Sr₂₄GaIr₇O₄₈ (strontium gallium iridium oxide) in No. 2
functional: r2SCAN meta-GGA
remark: the magnetic order is undecided
total spin moment: 7.46 μB/formula unit

intermetallic Cu₂Au₅In in No. 123
functional: r2SCAN meta-GGA
total spin moment: 0.00 μB/formula unit

beta-bismuth iron oxide
functional: r2SCAN+U
total spin moment: 0.00 μB/formula unit

intermetallic Y₂RhPt₅ in No. 123
functional: DFT (PBE)
total spin moment: 0.00 μB/formula unit

intermetallic Ca₃Pt₂Ga₂ in No. 57
functional: r2SCAN meta-GGA
total spin moment: 0.00 μB/formula unit

KDyO2 in R-3m
functional: HSE06 hybrid DFT
remark: 4f moments left out
total spin moment: 0.00 μB/formula unit

KScTi₂O₆ (potassium scandium titanium oxide) in No. 38
functional: r2SCAN meta-GGA
total spin moment: 0.00 μB/formula unit

intermetallic Ti₄CoAg in No. 123
functional: r2SCAN meta-GGA
total spin moment: 0.50 μB/formula unit

Pb2Ti3O8 in Cm
functional: r2SCAN meta-GGA
total spin moment: 0.00 μB/formula unit

phosphonitrile chloride (PNCl₂) in No. 152
functional: r2SCAN+D4
total spin moment: 0.00 μB/formula unit

C14 Laves phase Cr₂Ti
functional: HSE06 hybrid DFT
total spin moment: 2.27 μB/formula unit

intermetallic Co₅Cu in No. 187
functional: r2SCAN meta-GGA
remark: another spin order may be lower
total spin moment: 8.75 μB/formula unit

InBeAsTe in No. 156
functional: r2SCAN+rVV10
total spin moment: 0.00 μB/formula unit

Fe₃Mo₃Ge₂ (iron molybdenum germanide) in No. 155
functional: r2SCAN meta-GGA
remark: doubtful: two programs disagree under PBEsol; another spin order may be lower
total spin moment: 7.02 μB/formula unit

intermetallic Li₂AgSn in No. 216
functional: DFT (PBE)
total spin moment: 0.00 μB/formula unit

intermetallic Co₃NiIn₂ in No. 38
functional: DFT (PBEsol)
remark: another spin order may be lower
total spin moment: 3.95 μB/formula unit

intermetallic MnIrPt₄Al₂ in No. 166
functional: r2SCAN meta-GGA
remark: another spin order may be lower
total spin moment: 4.34 μB/formula unit

Sc₇As₅Te₂ in No. 166
functional: DFT (PBEsol)
total spin moment: 0.00 μB/formula unit

needle-like SrHfSe3 in Pnma
functional: r2SCAN meta-GGA
total spin moment: 0.00 μB/formula unit

InTa3S6 in P-62m
functional: r2SCAN+rVV10
total spin moment: 0.00 μB/formula unit

LaOs₂Al₂C (lanthanum osmium aluminum carbide) in No. 123
functional: r2SCAN meta-GGA
total spin moment: 0.00 μB/formula unit

CdInNpBr₆ (cadmium indium neptunium bromide) in No. 163
functional: r2SCAN+U
total spin moment: 4.00 μB/formula unit

Mg2MnTi2S6 in C2/m
functional: r2SCAN meta-GGA
total spin moment: 0.00 μB/formula unit

B20 manganese silicide
functional: DFT (PBE)
total spin moment: 0.98 μB/formula unit